CaGeO5Ti (C2/c) by r²SCAN → density 4.13 g/cm³, energy above competing phases -16 meV/atom, cohesive energy 5.97 eV/atom